Simulation summary

Mg3In12Sn [P4/mmm]
functional: r2SCAN meta-GGA
mean Bader basin volume (Mg): 8.7 Å³
mean Bader basin volume (In): 28.7 Å³
mean Bader basin volume (Sn): 28.3 Å³

CoIr₃ [Pmm2]
functional: r2SCAN meta-GGA
mean Bader basin volume (Co): 9.7 Å³
mean Bader basin volume (Ir): 14.9 Å³

Fe₃Rh₄Ir₂ [C2/m]
functional: r2SCAN meta-GGA
mean Bader basin volume (Fe): 10.0 Å³
mean Bader basin volume (Rh): 14.7 Å³
mean Bader basin volume (Ir): 16.1 Å³

Ba₂AgAl₃Sn₄ [P-4m2]
functional: r2SCAN meta-GGA
mean Bader basin volume (Ba): 28.2 Å³
mean Bader basin volume (Ag): 24.4 Å³
mean Bader basin volume (Al): 16.7 Å³
mean Bader basin volume (Sn): 35.3 Å³

Mg8Al3 [P-1]
functional: r2SCAN meta-GGA
mean Bader basin volume (Mg): 8.8 Å³
mean Bader basin volume (Al): 53.8 Å³

La₅As₄Se [C2/m]
functional: r²SCAN+rVV10
mean Bader basin volume (La): 23.1 Å³
mean Bader basin volume (As): 35.5 Å³
mean Bader basin volume (Se): 34.2 Å³

LaAlS3 [Pna21]
functional: r2SCAN meta-GGA
mean Bader basin volume (La): 21.3 Å³
mean Bader basin volume (Al): 5.1 Å³
mean Bader basin volume (S): 30.1 Å³

Hg₃AsSe₄I [P6₃mc]
functional: r²SCAN+rVV10
mean Bader basin volume (Hg): 25.1 Å³
mean Bader basin volume (As): 26.2 Å³
mean Bader basin volume (Se): 29.1 Å³
mean Bader basin volume (I): 41.8 Å³

Ba₅Ga₂Al₃Ge [P-6m2]
functional: r2SCAN meta-GGA
mean Bader basin volume (Ba): 30.1 Å³
mean Bader basin volume (Ga): 33.8 Å³
mean Bader basin volume (Al): 21.7 Å³
mean Bader basin volume (Ge): 52.0 Å³

Fr₅KBr₆ [C2/m]
functional: r²SCAN+rVV10
mean Bader basin volume (Fr): 45.9 Å³
mean Bader basin volume (K): 23.9 Å³
mean Bader basin volume (Br): 48.6 Å³

La3Co2In3 [C2/m]
functional: r2SCAN meta-GGA
mean Bader basin volume (La): 24.3 Å³
mean Bader basin volume (Co): 17.7 Å³
mean Bader basin volume (In): 28.9 Å³

MgHfCo₄ [F-43m]
functional: r2SCAN meta-GGA
mean Bader basin volume (Mg): 5.3 Å³
mean Bader basin volume (Hf): 14.5 Å³
mean Bader basin volume (Co): 15.0 Å³

Pt₃GeSi₂ [P2₁/m]
functional: r2SCAN meta-GGA
mean Bader basin volume (Pt): 19.7 Å³
mean Bader basin volume (Ge): 13.7 Å³
mean Bader basin volume (Si): 9.9 Å³

Ni₅Cu [Amm2]
functional: r2SCAN meta-GGA
mean Bader basin volume (Ni): 10.7 Å³
mean Bader basin volume (Cu): 10.6 Å³

KZn₂(HPO₄)(PO₄) [P-1]
functional: r2SCAN meta-GGA
mean Bader basin volume (K): 20.4 Å³
mean Bader basin volume (Zn): 11.0 Å³
mean Bader basin volume (H): 1.4 Å³
mean Bader basin volume (P): 2.8 Å³
mean Bader basin volume (O): 17.2 Å³

BaPdAu₂ [R-3m]
functional: r2SCAN meta-GGA
mean Bader basin volume (Ba): 27.8 Å³
mean Bader basin volume (Pd): 23.0 Å³
mean Bader basin volume (Au): 25.8 Å³

NaYbGeO4 [Pnma]
functional: r2SCAN meta-GGA
mean Bader basin volume (Na): 8.2 Å³
mean Bader basin volume (Yb): 12.8 Å³
mean Bader basin volume (Ge): 8.0 Å³
mean Bader basin volume (O): 16.2 Å³

AgB3O5 [Pna21]
functional: r2SCAN meta-GGA
mean Bader basin volume (Ag): 18.1 Å³
mean Bader basin volume (B): 1.4 Å³
mean Bader basin volume (O): 14.0 Å³

Sr₆ZnTc₂O₁₂ [C2/m]
functional: r2SCAN meta-GGA
mean Bader basin volume (Sr): 16.5 Å³
mean Bader basin volume (Zn): 8.1 Å³
mean Bader basin volume (Tc): 9.3 Å³
mean Bader basin volume (O): 13.8 Å³

KBa₂O [Cmme]
functional: r²SCAN+rVV10
mean Bader basin volume (K): 58.9 Å³
mean Bader basin volume (Ba): 69.8 Å³
mean Bader basin volume (O): 20.2 Å³

La₃Ga₂Ge₃ [I4cm]
functional: r2SCAN meta-GGA
mean Bader basin volume (La): 23.2 Å³
mean Bader basin volume (Ga): 22.3 Å³
mean Bader basin volume (Ge): 27.4 Å³

LaMg₂Zn₂Ga₂ [R-3m]
functional: r2SCAN meta-GGA
mean Bader basin volume (La): 24.0 Å³
mean Bader basin volume (Mg): 7.8 Å³
mean Bader basin volume (Zn): 21.8 Å³
mean Bader basin volume (Ga): 30.0 Å³

Cs₂LaLuS₄ [P-3m1]
functional: r²SCAN+rVV10
mean Bader basin volume (Cs): 35.7 Å³
mean Bader basin volume (La): 20.8 Å³
mean Bader basin volume (Lu): 14.7 Å³
mean Bader basin volume (S): 32.7 Å³

Ce₃Pt₄ [R-3]
functional: r2SCAN meta-GGA
mean Bader basin volume (Ce): 19.0 Å³
mean Bader basin volume (Pt): 24.6 Å³